Simulation summary

When Na$_{2}$PbSb$_{2}$ in Ibam is calculated with HISS, the cell volume V is 705.8 Å³ and the number of atoms in the cell is 20.